formula, symmetry, system, method, result
In2AlPSb2, I-4m2, on the lattice of In2GaPSb2, GGA-PBEsol, avg. NN distance r_NN 2.622 Å; average of the 4 shortest interatomic distances from the Al site 2.656 Å
Zr-In compound ZrIn, P4/nmm, lattice fixed to that of ZrAg, GGA-PBEsol, avg. NN distance r_NN 2.896 Å; average of the 14 shortest interatomic distances from the In site 3.140 Å
ordered Ga0.75Al0.25P, R3m, lattice fixed to that of Ga3AlAs4, GGA-PBEsol, avg. NN distance r_NN 2.452 Å; average of the 4 shortest interatomic distances from the P site 2.454 Å
RbFe2As2 (rubidium iron arsenide), I4/mmm, "(101) surface, film thickness 7.2 Å", GGA-PBEsol, avg. NN distance r_NN 2.521 Å; vertical distance between the film's topmost and bottommost nuclei 6.101 Å; minimum nearest-neighbour distance 2.264 Å
TiSnSe4 (titanium tin selenide), C2/m, "atomically thin sheet, 2L", PBE+D3(BJ), avg. NN distance r_NN 2.591 Å; separation of the outermost nuclei along the surface normal 9.200 Å; average spacing between neighboring layers 5.993 Å
B2PSb, R3m, "+3% biaxial strain in (0001), no Poisson relaxation", GGA-PBEsol, avg. NN distance r_NN 2.060 Å; distance from phosphorus to the closest atom in its first coordination shell 1.943 Å; first-shell P bond distance (max.) 2.139 Å
Ti-Ta-Co-Al compound TiTaCoAl3, Amm2, "(010) surface, film thickness 7.3 Å", r²SCAN, avg. NN distance r_NN 2.541 Å; vertical distance between the film's topmost and bottommost nuclei 5.956 Å; minimum nearest-neighbour distance 2.367 Å
hcp cadmium metal, -, +4.5% [0001]/[11-20] shear strain, GGA-PBEsol, avg. NN distance r_NN 2.968 Å; distance from cadmium to the closest atom in its first coordination shell 2.968 Å; first-shell Cd bond distance (max.) 3.295 Å
GaAlP2, P3m1, on the lattice of GaAlAs2, GGA-PBEsol, avg. NN distance r_NN 2.452 Å; average of the 4 shortest interatomic distances from the P site 2.456 Å
B2CTe, P3m1, "atomically thin sheet, 1 monolayer", rev-vdW-DF2, avg. NN distance r_NN 1.800 Å; separation of the outermost nuclei along the surface normal 3.160 Å; cell length a 3.045 Å
ordered Cd0.5Zn0.5Sb2, F222, "(110) surface, film thickness 9.2 Å", GGA-PBE, avg. NN distance r_NN 2.769 Å; vertical distance between the film's topmost and bottommost nuclei 9.036 Å; minimum nearest-neighbour distance 2.620 Å
Sb2Te2S, -, sheet, GGA-PBE, avg. NN distance r_NN 2.958 Å; separation of the outermost nuclei along the surface normal 6.884 Å; cell length a 4.175 Å; average of the 6 shortest interatomic distances from the Sb site 2.962 Å
perovskite potassium magnesium trifluoride, Pm-3m, "+2.4% biaxial strain in (001), no Poisson relaxation", GGA-PBEsol, avg. NN distance r_NN 2.187 Å; distance from magnesium to the closest atom in its first coordination shell 1.996 Å; first-shell Mg bond distance (max.) 2.044 Å
molybdenum diboride, P6/mmm, lattice fixed to that of VB2, GGA-PBEsol, avg. NN distance r_NN 1.907 Å; average of the 12 shortest interatomic distances from the Mo site 2.279 Å
Pt-Hg-Sn compound PtHgSn, F-43m, "(110) surface, film thickness 9.1 Å", GGA-PBEsol, avg. NN distance r_NN 2.726 Å; vertical distance between the film's topmost and bottommost nuclei 7.059 Å; minimum nearest-neighbour distance 2.690 Å
Sb2SiZn, R3m, "(11-20) surface, film thickness 4.3 Å", GGA-PBEsol, avg. NN distance r_NN 2.517 Å; vertical distance between the film's topmost and bottommost nuclei 3.144 Å; minimum nearest-neighbour distance 2.490 Å
zinc blende ZnS, -, "uniaxially strained by +3% along [001], zero transverse strain", GGA-PBEsol, avg. NN distance r_NN 2.344 Å; distance from sulfur to the closest atom in its first coordination shell 2.344 Å; first-shell S bond distance (max.) 2.344 Å
cesium strontium chloride, Pm-3m, lattice fixed to that of CsCdCl3, r²SCAN, avg. NN distance r_NN 2.848 Å; average of the 6 shortest interatomic distances from the Sr site 2.630 Å
SrMg2As2, P-3m1, on the lattice of SrCd2As2, GGA-PBEsol, avg. NN distance r_NN 2.791 Å; average of the 4 shortest interatomic distances from the Mg site 2.697 Å
ReAg2Cl6 (rhenium silver chloride), R-3, "atomically thin sheet, 2L", rev-vdW-DF2, avg. NN distance r_NN 2.414 Å; separation of the outermost nuclei along the surface normal 8.363 Å; average spacing between neighboring layers 5.470 Å
CoNiB2 (cobalt nickel boride), Amm2, "(010) surface, film thickness 5.8 Å", GGA-PBE, avg. NN distance r_NN 1.909 Å; vertical distance between the film's topmost and bottommost nuclei 4.261 Å; minimum nearest-neighbour distance 1.732 Å
Au3Pb, Pm-3m, on the lattice of Pd3Pb, GGA-PBEsol, avg. NN distance r_NN 2.854 Å; average of the 12 shortest interatomic distances from the Au site 2.854 Å
BGeLiO4, I-4, "+1.6% biaxial strain in (001), no Poisson relaxation", GGA-PBEsol, avg. NN distance r_NN 1.601 Å; distance from boron to the closest atom in its first coordination shell 1.481 Å; first-shell B bond distance (max.) 1.481 Å
C2SiTi, P-4m2, "+2% biaxial strain in (110), no Poisson relaxation", GGA-PBEsol, avg. NN distance r_NN 1.962 Å; distance from silicon to the closest atom in its first coordination shell 1.935 Å; first-shell Si bond distance (max.) 1.935 Å